Computed values

formula & space group & functional & result \\
\hline
hcp Tc & - & r²SCAN & real permittivity ε′ at 633 nm -2.6; dielectric loss factor ε″ at 633 nm wavelength 39 \\
Li2Fe2SiO6 & C222 & r²SCAN+U & conduction-band effective mass along a 19 m_e \\
NaTlP$_2$O$_6$ & C2/c, monoclinic & r²SCAN & average QTAIM charge of Na 0.92 e; average QTAIM charge of Tl 0.85 e; average QTAIM charge of P 3.83 e; average QTAIM charge of O -1.57 e \\
CaLaAlO$_4$ & I4mm, tetragonal & r²SCAN & ΔH$_f$ -3.47 eV/atom \\